First-principles data

AuS6Ti3 (space group R-3, no. 148) by r2SCAN meta-GGA => 400–700 nm absorption cross section per volume of a sphere in water in the small-particle limit 15 μm²/μm³, 700–1350 nm absorption cross section per volume of a sphere in water in the small-particle limit 6.6 μm²/μm³
BaGe2Ni2 (space group I4/mmm, no. 139) by r2SCAN meta-GGA => 400–700 nm absorption cross section per volume of a sphere in water in the small-particle limit 26 μm²/μm³, 700–1350 nm absorption cross section per volume of a sphere in water in the small-particle limit 6.7 μm²/μm³
Ca2Rh5Si2Ti (space group P4/mbm, no. 127) by r2SCAN meta-GGA => 400–700 nm absorption cross section per volume of a sphere in water in the small-particle limit 15 μm²/μm³, 700–1350 nm absorption cross section per volume of a sphere in water in the small-particle limit 6.5 μm²/μm³
CaGaPd4Zn2 (space group R-3m, no. 166) by r2SCAN meta-GGA => 400–700 nm absorption cross section per volume of a sphere in water in the small-particle limit 30 μm²/μm³, 700–1350 nm absorption cross section per volume of a sphere in water in the small-particle limit 4.9 μm²/μm³
bismuth arsenide (space group R3m, no. 160) by r²SCAN+rVV10 => 400–700 nm absorption cross section per volume of a sphere in water in the small-particle limit 5.9 μm²/μm³, 700–1350 nm absorption cross section per volume of a sphere in water in the small-particle limit 1.9 μm²/μm³
Ag3BiMg4 (space group R-3m, no. 166) by r2SCAN meta-GGA => 400–700 nm absorption cross section per volume of a sphere in water in the small-particle limit 14 μm²/μm³, 700–1350 nm absorption cross section per volume of a sphere in water in the small-particle limit 4.2 μm²/μm³
AlInZn2 (space group R-3m, no. 166) by r2SCAN meta-GGA => 400–700 nm absorption cross section per volume of a sphere in water in the small-particle limit 3.8 μm²/μm³, 700–1350 nm absorption cross section per volume of a sphere in water in the small-particle limit 1.9 μm²/μm³
AlGe2InSr (space group P3m1, no. 156) by r2SCAN meta-GGA => 400–700 nm absorption cross section per volume of a sphere in water in the small-particle limit 6.5 μm²/μm³, 700–1350 nm absorption cross section per volume of a sphere in water in the small-particle limit 1.1 μm²/μm³
MnNi3Al2 (space group P-3m1) by r2SCAN meta-GGA => 400–700 nm absorption cross section per volume of a sphere in water in the small-particle limit 20 μm²/μm³, 700–1350 nm absorption cross section per volume of a sphere in water in the small-particle limit 6.4 μm²/μm³
BaIn2Ni2 (space group C2/m, no. 12) by r2SCAN meta-GGA => 400–700 nm absorption cross section per volume of a sphere in water in the small-particle limit 24 μm²/μm³, 700–1350 nm absorption cross section per volume of a sphere in water in the small-particle limit 6.5 μm²/μm³
RuRh5 (space group P4/mmm) by r2SCAN meta-GGA => 400–700 nm absorption cross section per volume of a sphere in water in the small-particle limit 6.1 μm²/μm³, 700–1350 nm absorption cross section per volume of a sphere in water in the small-particle limit 1.4 μm²/μm³
BaIn2LaMg2 (space group P-3m1, no. 164) by r2SCAN meta-GGA => 400–700 nm absorption cross section per volume of a sphere in water in the small-particle limit 19 μm²/μm³, 700–1350 nm absorption cross section per volume of a sphere in water in the small-particle limit 5.3 μm²/μm³
Pd6Au2BP (space group R-3) by r2SCAN meta-GGA => 400–700 nm absorption cross section per volume of a sphere in water in the small-particle limit 16 μm²/μm³, 700–1350 nm absorption cross section per volume of a sphere in water in the small-particle limit 4.8 μm²/μm³
Ag5Au6Zn (space group C2/m) by r2SCAN meta-GGA => 400–700 nm absorption cross section per volume of a sphere in water in the small-particle limit 39 μm²/μm³, 700–1350 nm absorption cross section per volume of a sphere in water in the small-particle limit 0.73 μm²/μm³
CaRhPtAl5 (space group Imm2) by r2SCAN meta-GGA => 400–700 nm absorption cross section per volume of a sphere in water in the small-particle limit 19 μm²/μm³, 700–1350 nm absorption cross section per volume of a sphere in water in the small-particle limit 5.0 μm²/μm³
C4TaZr3 (space group Pm-3m, no. 221) by r2SCAN meta-GGA => 400–700 nm absorption cross section per volume of a sphere in water in the small-particle limit 11 μm²/μm³, 700–1350 nm absorption cross section per volume of a sphere in water in the small-particle limit 11 μm²/μm³
PtAu2Al6 (space group Immm) by r2SCAN meta-GGA => 400–700 nm absorption cross section per volume of a sphere in water in the small-particle limit 34 μm²/μm³, 700–1350 nm absorption cross section per volume of a sphere in water in the small-particle limit 1.4 μm²/μm³
Al2Au4MgSc (space group R-3m, no. 166) by r2SCAN meta-GGA => 400–700 nm absorption cross section per volume of a sphere in water in the small-particle limit 18 μm²/μm³, 700–1350 nm absorption cross section per volume of a sphere in water in the small-particle limit 3.5 μm²/μm³
Nb4PdTa3 (space group Pmmm, no. 47) by r2SCAN meta-GGA => 400–700 nm absorption cross section per volume of a sphere in water in the small-particle limit 14 μm²/μm³, 700–1350 nm absorption cross section per volume of a sphere in water in the small-particle limit 3.4 μm²/μm³
SrAu2Sn (space group P63/mmc) by r2SCAN meta-GGA => 400–700 nm absorption cross section per volume of a sphere in water in the small-particle limit 25 μm²/μm³, 700–1350 nm absorption cross section per volume of a sphere in water in the small-particle limit 3.6 μm²/μm³
ScOsGe (space group P-62m) by r2SCAN meta-GGA => 400–700 nm absorption cross section per volume of a sphere in water in the small-particle limit 9.2 μm²/μm³, 700–1350 nm absorption cross section per volume of a sphere in water in the small-particle limit 2.3 μm²/μm³
beta-PtTi by r2SCAN meta-GGA => 400–700 nm absorption cross section per volume of a sphere in water in the small-particle limit 22 μm²/μm³, 700–1350 nm absorption cross section per volume of a sphere in water in the small-particle limit 4.0 μm²/μm³
Ni7Sn2GeAs2 (space group I4/mmm) by r2SCAN meta-GGA => 400–700 nm absorption cross section per volume of a sphere in water in the small-particle limit 17 μm²/μm³, 700–1350 nm absorption cross section per volume of a sphere in water in the small-particle limit 3.5 μm²/μm³
FeMoTa (space group P4/nmm, no. 129) by r2SCAN meta-GGA => 400–700 nm absorption cross section per volume of a sphere in water in the small-particle limit 9.9 μm²/μm³, 700–1350 nm absorption cross section per volume of a sphere in water in the small-particle limit 4.0 μm²/μm³
CoLaNi (space group P-6m2, no. 187) by r2SCAN meta-GGA => 400–700 nm absorption cross section per volume of a sphere in water in the small-particle limit 13 μm²/μm³, 700–1350 nm absorption cross section per volume of a sphere in water in the small-particle limit 3.9 μm²/μm³
As4Pd3SnSr2 (space group P-4m2, no. 115) by r2SCAN meta-GGA => 400–700 nm absorption cross section per volume of a sphere in water in the small-particle limit 19 μm²/μm³, 700–1350 nm absorption cross section per volume of a sphere in water in the small-particle limit 7.6 μm²/μm³
CaLa2Se4Y (space group P2/m, no. 10) by r²SCAN+rVV10 => 400–700 nm absorption cross section per volume of a sphere in water in the small-particle limit 23 μm²/μm³, 700–1350 nm absorption cross section per volume of a sphere in water in the small-particle limit 28 μm²/μm³
NdOs2Si2 (space group I4/mmm, no. 139) by r2SCAN meta-GGA => 400–700 nm absorption cross section per volume of a sphere in water in the small-particle limit 18 μm²/μm³, 700–1350 nm absorption cross section per volume of a sphere in water in the small-particle limit 9.1 μm²/μm³
Pu5Ru3 (space group I4/mcm, no. 140) by r2SCAN meta-GGA => 400–700 nm absorption cross section per volume of a sphere in water in the small-particle limit 11 μm²/μm³, 700–1350 nm absorption cross section per volume of a sphere in water in the small-particle limit 3.2 μm²/μm³
pyrochlore gadolinium iridate by r2SCAN meta-GGA => 400–700 nm absorption cross section per volume of a sphere in water in the small-particle limit 0.91 μm²/μm³, 700–1350 nm absorption cross section per volume of a sphere in water in the small-particle limit 12 μm²/μm³
Pd4RhY5 (space group P4/mmm, no. 123) by r2SCAN meta-GGA => 400–700 nm absorption cross section per volume of a sphere in water in the small-particle limit 31 μm²/μm³, 700–1350 nm absorption cross section per volume of a sphere in water in the small-particle limit 7.4 μm²/μm³
Y6Ru2Ag (space group Immm) by r2SCAN meta-GGA => 400–700 nm absorption cross section per volume of a sphere in water in the small-particle limit 16 μm²/μm³, 700–1350 nm absorption cross section per volume of a sphere in water in the small-particle limit 5.2 μm²/μm³